Simulation summary

CrPd4Au4 in #139, (110)-oriented surface, 11.9 Å film
functional: HSEsol
remark: not the ground state; doubtful: it includes the strain energy of another functional's geometry
surface energy: 1.26 J m⁻²

Al2HfN in #71
functional: PBEsol
volume: 14.1 A^3/atom